DFT results

Au2La8Pt (C2/m); r²SCAN; elastic constant (C11): 58.0 GPa; elastic constant (C12): 28.6 GPa; elastic constant (C13): 30.9 GPa; elastic constant (C22): 61.2 GPa; elastic constant (C23): 39.0 GPa; elastic constant (C33): 57.8 GPa
AlNb5Sb2 (I4/mcm); r²SCAN; elastic constant (C11): 320 GPa; elastic constant (C12): 115 GPa; elastic constant (C13): 96.5 GPa; elastic constant (C33): 291 GPa; elastic constant (C44): 84.6 GPa; elastic constant (C66): 96.9 GPa
Ge6Lu4Os7 (Im-3m); r²SCAN; elastic constant (C11): 324 GPa; elastic constant (C12): 119 GPa; elastic constant (C44): 90.0 GPa
C2OS3Sc6 (C2/m); r²SCAN; elastic constant (C44): 104 GPa; elastic constant (C55): 104 GPa; elastic constant (C66): 92.0 GPa; elastic constant (C15): -9.2 GPa; elastic constant (C25): 9.8 GPa; elastic constant (C35): 0.3 GPa
MnS6TiZr2 (R3); r²SCAN; elastic constant (C15): 3.2 GPa
Nb2PdTa8 (C2/m); r²SCAN; elastic constant (C11): 280 GPa; elastic constant (C12): 165 GPa; elastic constant (C13): 161 GPa; elastic constant (C22): 282 GPa; elastic constant (C23): 156 GPa; elastic constant (C33): 280 GPa
Y6Te3Se2 (R-3m); r2SCAN+rVV10; elastic constant (C11): 113 GPa; elastic constant (C12): 29.2 GPa; elastic constant (C13): 57.7 GPa; elastic constant (C33): 98.8 GPa; elastic constant (C44): 48.3 GPa; elastic constant (C14): -22.7 GPa
GaLaSr (Cmcm); r²SCAN; elastic constant (C11): 46.9 GPa; elastic constant (C12): 16.3 GPa; elastic constant (C13): 11.5 GPa; elastic constant (C22): 29.7 GPa; elastic constant (C23): 13.3 GPa; elastic constant (C33): 55.8 GPa
AgPtF6 (P-1); r²SCAN; elastic constant (C44): 22.6 GPa; elastic constant (C55): 16.2 GPa; elastic constant (C66): 15.0 GPa; elastic constant (C14): 11.2 GPa; elastic constant (C15): 8.0 GPa; elastic constant (C16): -0.4 GPa
BaFe2O14P4 (P-1); r2SCAN+U; elastic constant (C44): 41.2 GPa; elastic constant (C55): 35.1 GPa; elastic constant (C66): 48.2 GPa; elastic constant (C14): -1.7 GPa; elastic constant (C15): 9.2 GPa; elastic constant (C16): 3.0 GPa
chalcopyrite N2NaP (I-42d); r²SCAN; elastic constant (C11): 312 GPa; elastic constant (C12): 42.7 GPa; elastic constant (C13): 106 GPa; elastic constant (C33): 175 GPa; elastic constant (C44): 125 GPa; elastic constant (C66): 71.5 GPa
half-Heusler NiSbZr; r²SCAN; elastic constant (C11): 238 GPa; elastic constant (C12): 80.9 GPa; elastic constant (C44): 51.2 GPa
Ba2YInTe5 (Cmc21); r2SCAN+rVV10; elastic constant (C44): 14.5 GPa; elastic constant (C55): 29.4 GPa; elastic constant (C66): 19.3 GPa
BaTi11O20 (P-1); r2SCAN+U; elastic constant (C24): 0.9 GPa; elastic constant (C25): 0.7 GPa; elastic constant (C26): 13.1 GPa; elastic constant (C34): 2.8 GPa; elastic constant (C35): -2.0 GPa; elastic constant (C36): 3.1 GPa
B2BaNiO5 (P1); r2SCAN+U; elastic constant (C24): -13.2 GPa; elastic constant (C25): -1.6 GPa; elastic constant (C26): -1.8 GPa; elastic constant (C34): 2.1 GPa; elastic constant (C35): -19.0 GPa; elastic constant (C36): -3.2 GPa
AsOY (Imm2); r²SCAN; elastic constant (C11): 176 GPa; elastic constant (C12): 44.2 GPa; elastic constant (C13): 83.2 GPa; elastic constant (C22): 183 GPa; elastic constant (C23): 43.8 GPa; elastic constant (C33): 163 GPa
CoPd2Sc4 (R-3m); r²SCAN; elastic constant (C11): 144 GPa; elastic constant (C12): 65.0 GPa; elastic constant (C13): 70.4 GPa; elastic constant (C33): 126 GPa; elastic constant (C44): 50.9 GPa; elastic constant (C14): 14.4 GPa
C5Ca4Co3 (P-1); r²SCAN; elastic constant (C24): 19.3 GPa; elastic constant (C25): -1.4 GPa; elastic constant (C26): 3.0 GPa; elastic constant (C34): 19.8 GPa; elastic constant (C35): 0.7 GPa; elastic constant (C36): -2.9 GPa
CrRh4AuGa2 (P4/mmm); r²SCAN; elastic constant (C11): 280 GPa; elastic constant (C12): 150 GPa; elastic constant (C13): 185 GPa; elastic constant (C33): 260 GPa; elastic constant (C44): 113 GPa; elastic constant (C66): 91.7 GPa
CaP2Rh5 (Immm); r²SCAN; elastic constant (C44): 21.7 GPa; elastic constant (C55): 131 GPa; elastic constant (C66): 82.7 GPa
IrPtRhZr (Pmmm); r²SCAN; elastic constant (C11): 397 GPa; elastic constant (C12): 191 GPa; elastic constant (C13): 181 GPa; elastic constant (C22): 406 GPa; elastic constant (C23): 174 GPa; elastic constant (C33): 409 GPa
NbPdRhRu (Pmmm); r²SCAN; elastic constant (C11): 380 GPa; elastic constant (C12): 214 GPa; elastic constant (C13): 198 GPa; elastic constant (C22): 396 GPa; elastic constant (C23): 173 GPa; elastic constant (C33): 406 GPa
C6H3Li2N3O7 (P21); r2SCAN+rVV10; elastic constant (C46): -2.7 GPa
Co4GaY4 (C2/m); r²SCAN; elastic constant (C46): -2.4 GPa
C12H12BiI3N2 (P-1); r2SCAN+rVV10; elastic constant (C24): -2.5 GPa; elastic constant (C25): -1.0 GPa; elastic constant (C26): 17.2 GPa; elastic constant (C34): 0.7 GPa; elastic constant (C35): -0.5 GPa; elastic constant (C36): -1.6 GPa
PtSe2Te3Y6 (C2/m); r2SCAN+rVV10; elastic constant (C46): -8.2 GPa
Ca2PdSn6 (Amm2); r²SCAN; elastic constant (C44): 22.8 GPa; elastic constant (C55): 19.0 GPa; elastic constant (C66): 35.7 GPa
AlMg2Rh3 (Cmmm); r²SCAN; elastic constant (C11): 269 GPa; elastic constant (C12): 82.7 GPa; elastic constant (C13): 97.8 GPa; elastic constant (C22): 267 GPa; elastic constant (C23): 104 GPa; elastic constant (C33): 260 GPa
BiPSn (C2/m); r2SCAN+rVV10; elastic constant (C44): 10.0 GPa; elastic constant (C55): 25.1 GPa; elastic constant (C66): 22.6 GPa; elastic constant (C15): 14.1 GPa; elastic constant (C25): 7.2 GPa; elastic constant (C35): -22.7 GPa
Al2MgN4Si (I-42m); r²SCAN; elastic constant (C11): 314 GPa; elastic constant (C12): 133 GPa; elastic constant (C13): 167 GPa; elastic constant (C33): 260 GPa; elastic constant (C44): 191 GPa; elastic constant (C66): 159 GPa
K6Ti2O7 (P21/c); r²SCAN; elastic constant (C11): 65.4 GPa; elastic constant (C12): 26.2 GPa; elastic constant (C13): 24.8 GPa; elastic constant (C22): 66.6 GPa; elastic constant (C23): 26.7 GPa; elastic constant (C33): 50.2 GPa
Bi2O13P4 (C2/c); r²SCAN; elastic constant (C11): 111 GPa; elastic constant (C12): 11.0 GPa; elastic constant (C13): 23.0 GPa; elastic constant (C22): 129 GPa; elastic constant (C23): 27.2 GPa; elastic constant (C33): 118 GPa